triclinic InGa3S2Te4 in P1; LDA (remark: doubtful: it includes the strain energy of another functional's geometry); energy of mixing from Ga2STe2 and In2STe2 in the Cc structure: 2.263 meV/atom